Pd12CuAu3 (P4/mmm, No. 123) was studied in r²SCAN, where its energy above hull equals 1 meV/atom, its cohesive energy equals 4.02 eV/atom, its states at Fermi level equals 1.07 per eV per atom, its unenhanced Sommerfeld coefficient equals 40.2 mJ/(mol K²), its density equals 13.18 g/cm³ and its formation energy with spin-orbit coupling equals -0.062 eV/atom.

Within r²SCAN, ZrTaNb (Imma, No. 74) is found to have an energy above hull of 70 meV/atom, a cohesive energy of 6.63 eV/atom, a states at Fermi level of 1.76 per eV per atom, an unenhanced Sommerfeld coefficient of 12.42 mJ/(mol K²), a density of 10.02 g/cm³ and a formation energy with spin-orbit coupling of 0.060 eV/atom.

Within r²SCAN, chalcopyrite ZnGeAs2 is found to have a vibrational entropy (50 K) of 14.8 J/(mol K), a vibrational entropy (100 K) of 44.8 J/(mol K), a vibrational entropy (200 K) of 96.4 J/(mol K), a vibrational entropy (298 K) of 132.0 J/(mol K), a vibrational entropy (600 K) of 199.2 J/(mol K) and a vibrational entropy (1000 K) of 249.6 J/(mol K). Experiment gives it a standard entropy of 150.7 J/(mol K).

Within r²SCAN, epsilon-ZrH2 (I4/mmm, No. 139) is found to have an energy above hull of 0.0 meV/atom, a cohesive energy of 4.09 eV/atom, a states at Fermi level of 0.18 per eV per atom, an unenhanced Sommerfeld coefficient of 1.29 mJ/(mol K²) and a density of 5.64 g/cm³. Measurements on it find a cohesive energy of 4.19 eV per atom and a density of 5.61 g/cm³ (fct).

Within r²SCAN, ZrNbCu (P4/nmm) is found to have an energy above hull of 34 meV/atom, a cohesive energy of 5.41 eV/atom, a states at Fermi level of 0.84 per eV per atom, an unenhanced Sommerfeld coefficient of 5.91 mJ/(mol K²) and a density of 7.83 g/cm³.

In0.32Zn0.3Zr0.23Hf0.15O1.54 glass was studied in r2SCAN+rVV10 (remark: a learned potential made the glass), where its vibrational entropy at 300 K equals 2.62 k_B per atom and its zero-point energy equals 61.9 meV/atom.

Within r²SCAN, Ni3Zn3Ge (R-3m) is found to have an energy above hull of 52 meV/atom, a cohesive energy of 3.37 eV/atom, a states at Fermi level of 0.43 per eV per atom, an unenhanced Sommerfeld coefficient of 7.07 mJ/(mol K²) and a density of 8.14 g/cm³.

Within r²SCAN, Ca6Pd3Cu (P21/m, No. 11) is found to have an energy above hull of 87 meV/atom, a cohesive energy of 3.28 eV/atom, a states at Fermi level of 0.48 per eV per atom, an unenhanced Sommerfeld coefficient of 11.4 mJ/(mol K²) and a density of 3.79 g/cm³.